DFT results

We ran r2SCAN with spin–orbit coupling on Sn3TeSeS in No. 11 (remark: The undoped crystal's own electrons and holes change the coefficient by 10 μV/K or more up to 10¹⁹ per cm³ at 600 K and up to 10¹⁹ at 900 K, and the second set's often at heavier doping and lower temperature too. Those values, of which some even have their sign reversed, hang on the gap, and on giving electrons and holes the same relaxation time. r2SCAN usually makes a gap too narrow. HSE06 gives these bands a gap of 0.54 eV) and found that its intrinsic σ/τ along the most conductive axis at 300 K is 0.0022 ×10¹⁸ per Ω m s, its intrinsic σ/τ along the most conductive axis at 600 K is 0.19 ×10¹⁸ per Ω m s, its intrinsic σ/τ along the most conductive axis at 900 K is 1.1 ×10¹⁸ per Ω m s, its electrical conductivity divided by relaxation time (undoped, second-best conducting axis, 300 K) is 0.0017 ×10¹⁸ per Ω m s, its electrical conductivity divided by relaxation time (undoped, second-best conducting axis, 600 K) is 0.16 ×10¹⁸ per Ω m s and its electrical conductivity divided by relaxation time (undoped, second-best conducting axis, 900 K) is 0.89 ×10¹⁸ per Ω m s.
When Am2MoN4 in No. 70 is calculated with r2SCAN, the D(E_F) with spin-orbit interaction is 0.63 per eV per atom.
We ran SevenNet-l3i5 (machine-learned potential) on Y3Ru2In in No. 123 (+2% biaxial strain in the (110) plane, other dimensions held) and found that its lowest zone-center optical phonon frequency (negative if imaginary) is 41.15 cm^-1.
When titanium trisulfide in No. 63 is calculated with HSE06 with spin–orbit coupling, the intrinsic electrical conductivity in the a direction divided by the relaxation time at 600 K is 0.00036 ×10¹⁸ per Ω m s, the intrinsic electrical conductivity in the a direction divided by the relaxation time at 900 K is 0.015 ×10¹⁸ per Ω m s, the b-axis electrical conductivity per relaxation time σ/τ of the undoped material at 600 K is 6.9e-05 ×10¹⁸ per Ω m s, the b-axis electrical conductivity per relaxation time σ/τ of the undoped material at 900 K is 0.0026 ×10¹⁸ per Ω m s, the intrinsic σ/τ along c at 600 K is 0.00049 ×10¹⁸ per Ω m s and the intrinsic σ/τ along c at 900 K is 0.025 ×10¹⁸ per Ω m s.